1. Al$_4$Cr$_2$O$_9$ in P-3c1, No. 165: r2SCAN+U average on-site IFC (Al) 318 N/m, average on-site IFC (Cr) 414 N/m, average on-site IFC (O) 285 N/m